DFT results

r2SCAN gives Sr2NiCuSb2 in P-6m2 a lowest optical phonon at the zone centre (negative if imaginary) of 62.58 cm⁻¹.

r2SCAN gives tetragonal LaSc<sub>2</sub>Pd in P4/mmm, No. 123 an interband ε2 (3 eV) of 8.2 and an interband ε2 (5 eV) of 9.2.

HSE06+SOC predicts that hole-type charge carriers in monoclinic MgSn<sub>2</sub>F<sub>6</sub> in P2<sub>1</sub>/c, No. 14 has a highest power factor over relaxation time (300 K) of 18 ×10¹⁰ W/(m K² s), a highest power factor over relaxation time (600 K) of 23 ×10¹⁰ W/(m K² s) and a highest power factor over relaxation time (900 K) of 22 ×10¹⁰ W/(m K² s).

r2SCAN gives rhombohedral Sr<sub>3</sub>Pt<sub>7</sub>Si<sub>2</sub> in R-3m, No. 166 an absorption of a small sphere in water (400 to 700 nm) of 23 μm²/μm³ and an absorption of a small sphere in water (700 to 1350 nm) of 4.2 μm²/μm³.